Calculated properties

SmB₃O₆ (samarium metaborate) [C2/c, monoclinic] / DFT-r2SCAN / modulus of elasticity in shear: 55 GPa / E-modulus: 145 GPa
Co-Ni-Ir-Al compound Co₂NiIrAl₄ [R3̄m, rhombohedral] / DFT-r2SCAN / modulus of elasticity in shear: 111 GPa / E-modulus: 276 GPa / Poisson ratio (ν): 0.25 / ρ: 8.08 g/cm^3 / bulk modulus (K): 183 GPa / universal elastic anisotropy index: 0.47